formula, space group, case, method, result
Li2PbO3, No. 15, -, HSE06, volume per atom 10.6 Å3/atom
BaSi, Cmcm, -, HSE06 + SOC, Seebeck coefficient along a at zero doping and T = 300 K 4 uV/K; Seebeck coefficient along a at zero doping and T = 600 K 7 uV/K; Seebeck coefficient along a at zero doping and T = 900 K 6 uV/K; intrinsic b-axis thermopower at 300 K -36 uV/K; intrinsic b-axis thermopower at 600 K -72 uV/K; intrinsic b-axis thermopower at 900 K -101 uV/K
(11-1)-oriented Rb4Fe2O5 surface, No. 15, terminated by RbO over Rb, r2SCAN+U, energy of filled surface states above the top of the valence band 0.26 eV; directionally averaged tensile surface stress 0.4 N/m
Rb2YPuS4, No. 10, -, HSE06, calculated VBM–CBM gap 2.06 eV
Sr5CaTe6, No. 12, for T = 300 K, r2SCAN+rVV10, phonon frequency below which 50% of the heat is carried 51 cm⁻¹; phonon frequency below which 90% of the heat is carried 89 cm⁻¹
ZrWO4, I41/amd, -, r2SCAN+U, mean α_L (100 K) 3.3 ppm/°C; mean α_L (200 K) 6.3 ppm/°C; mean α_L (300 K) 7.8 ppm/°C; mean α_L (400 K) 8.5 ppm/°C; mean α_L (500 K) 8.9 ppm/°C; mean α_L (700 K) 9.3 ppm/°C
(110)-oriented ZnRhF5 surface, No. 15, "terminated by Zn over F, from the bulk band edges", HSE06, surface ionisation energy 9.17 eV
(310)-oriented Bi3O5 surface, No. 12, "terminated by BiO over Bi and, on the other side, terminated by Bi over 2 O", r2SCAN, surface energy γ̄ (mean of top and bottom surfaces) 0.40 J m⁻²; azimuthally averaged mean surface stress (tensile > 0) 0.8 N/m
Ag3PuI2Cl6, No. 12, -, r2SCAN+U, electron occupation of the 4d subshell per silver atom 9.8; Ag 4d-band center vs. E_F (occupied states) -2.78 eV; electron occupation of the 6d subshell per plutonium atom 2.2; electron occupation of the 5f subshell per plutonium atom 4.9; Pu 5f-band center vs. E_F (occupied states) -2.61 eV; electron occupation of the 5p subshell per iodine atom 5.3
La2RuPt3Ga4, No. 115, -, r2SCAN, single-crystal elastic constant C11 181 GPa; single-crystal elastic constant C12 106 GPa; single-crystal elastic constant C13 106 GPa; single-crystal elastic constant C33 178 GPa; single-crystal elastic constant C44 39.6 GPa; single-crystal elastic constant C66 33.7 GPa
RbFeZrS3, No. 63, -, HSE06, calculated spin-resolved band gap (one channel) 1.78 eV
CsTi2Cl7, No. 13, -, r2SCAN+U+rVV10, B/G ratio 1.59; longitudinal wave speed c_L 3.58 km/s; speed of sound (transverse waves) 2.09 km/s; average sound velocity 2.32 km/s; Debye temperature 233 K; lower limit of lattice thermal conductivity 0.49 W m-1 K-1